Compound & Space group & Functional & Result \\
\hline
ScGa$_3$C & Pm$\bar{3}$m, no. 221 & DFT (PBEsol) & unit cell volume (Z = 1) 81.39 Å³; volume per atom 16.28 Å³ \\
ZnCd$_2$Se$_2$Te & P3m1, no. 156 & MACE-MPA-0 (machine-learned potential) & unit cell volume (6 atoms) 179.9 Å³ \\